Computed values

- Ga3AlAs2Sb2 [P3m1]: optPBE-vdW volume per atom 27.1 A^3/atom
- V2CoF9 [C2]: r2SCAN+U (remark: has imaginary modes; may be too low, without LO-TO splitting) phonon cut-off frequency ν_max 711 cm^-1
- Fe2TmO4 [C2/m]: DFT-HSE06 (remark: 4f levels left out) computed minimum direct energy gap 0.90 eV
- 2H-GaCuO2, free carriers (electrons): r2SCAN with spin–orbit coupling max. power factor/τ (T = 300 K) 2.9 ×10¹⁰ W/(m K² s), max. power factor/τ (T = 600 K) 8.7 ×10¹⁰ W/(m K² s)